## LiMnO(AsO4) in P-1
r2SCAN+U results
vib. entropy (50 K): 4.0 J/(mol K)
vib. entropy (100 K): 23.2 J/(mol K)
vib. entropy (200 K): 76.0 J/(mol K)
vib. entropy (298 K): 125.6 J/(mol K)
vib. entropy (600 K): 239.2 J/(mol K)
vib. entropy (1000 K): 335.2 J/(mol K)

## MgSe2 in Pnnm
DFT (r2SCAN) results
vib. entropy (50 K): 12.0 J/(mol K)
vib. entropy (100 K): 36.0 J/(mol K)
vib. entropy (200 K): 75.6 J/(mol K)
vib. entropy (298 K): 102.9 J/(mol K)
vib. entropy (600 K): 153.3 J/(mol K)
vib. entropy (1000 K): 191.1 J/(mol K)

## Li5CrCl8 in Cmmm
r2SCAN+U results
vib. entropy (50 K): 31 J/(mol K)
vib. entropy (100 K): 118 J/(mol K)
vib. entropy (200 K): 286 J/(mol K)
vib. entropy (298 K): 407 J/(mol K)
vib. entropy (600 K): 641 J/(mol K)
vib. entropy (1000 K): 816 J/(mol K)

## γ-Ni
DFT (r2SCAN) results
vib. entropy (50 K): 1.0 J/(mol K)
vib. entropy (100 K): 6.1 J/(mol K)
vib. entropy (200 K): 17.8 J/(mol K)
vib. entropy (298 K): 26.5 J/(mol K)
vib. entropy (600 K): 43.1 J/(mol K)
vib. entropy (1000 K): 55.7 J/(mol K)
experiment: standard entropy = 30 J/(mol K) (298 K, Debye extrapolation below 15 K, heat capacity integration)

## ordered SiSe1.5S0.5 in Cm
r2SCAN+rVV10 results
vib. entropy (50 K): 17.1 J/(mol K)
vib. entropy (100 K): 38.4 J/(mol K)
vib. entropy (200 K): 71.7 J/(mol K)
vib. entropy (298 K): 96.0 J/(mol K)
vib. entropy (600 K): 144.0 J/(mol K)
vib. entropy (1000 K): 181.2 J/(mol K)

## BeCdGe2P4 in I-4
DFT (r2SCAN) results
vib. entropy (50 K): 17.6 J/(mol K)
vib. entropy (100 K): 56.0 J/(mol K)
vib. entropy (200 K): 133.6 J/(mol K)
vib. entropy (298 K): 196.8 J/(mol K)
vib. entropy (600 K): 324.0 J/(mol K)
vib. entropy (1000 K): 423.2 J/(mol K)

## beta-Ag2HgI4
r2SCAN+rVV10 results
vib. entropy (50 K): 115.5 J/(mol K)
vib. entropy (100 K): 210.7 J/(mol K)
vib. entropy (200 K): 324.1 J/(mol K)
vib. entropy (298 K): 392.7 J/(mol K)
vib. entropy (600 K): 513.8 J/(mol K)
vib. entropy (1000 K): 602.7 J/(mol K)

## NiAu2GaO6 in C2/c
r2SCAN+U results
vib. entropy (50 K): 12 J/(mol K)
vib. entropy (100 K): 48 J/(mol K)
vib. entropy (200 K): 125 J/(mol K)
vib. entropy (298 K): 192 J/(mol K)
vib. entropy (600 K): 340 J/(mol K)
vib. entropy (1000 K): 460 J/(mol K)

## Mn3SnO8 in P6_3mc
r2SCAN+U results
vib. entropy (50 K): 6 J/(mol K)
vib. entropy (100 K): 29 J/(mol K)
vib. entropy (200 K): 97 J/(mol K)
vib. entropy (298 K): 169 J/(mol K)
vib. entropy (600 K): 340 J/(mol K)
vib. entropy (1000 K): 484 J/(mol K)

## AgMg2InS4 in I-42m
DFT (r2SCAN) results
vib. entropy (50 K): 36.8 J/(mol K)
vib. entropy (100 K): 89.6 J/(mol K)
vib. entropy (200 K): 182.4 J/(mol K)
vib. entropy (298 K): 250.4 J/(mol K)
vib. entropy (600 K): 382.4 J/(mol K)
vib. entropy (1000 K): 482.4 J/(mol K)

## Ba7Pd(BO3)6 in R-3
DFT (r2SCAN) results
vib. entropy (50 K): 77 J/(mol K)
vib. entropy (100 K): 224 J/(mol K)
vib. entropy (200 K): 483 J/(mol K)
vib. entropy (298 K): 688 J/(mol K)
vib. entropy (600 K): 1126 J/(mol K)
vib. entropy (1000 K): 1501 J/(mol K)

## CuAl3As2Se2 in P-4m2
DFT (r2SCAN) results
vib. entropy (50 K): 25.6 J/(mol K)
vib. entropy (100 K): 78.4 J/(mol K)
vib. entropy (200 K): 172.0 J/(mol K)
vib. entropy (298 K): 240.0 J/(mol K)
vib. entropy (600 K): 371.2 J/(mol K)
vib. entropy (1000 K): 472.0 J/(mol K)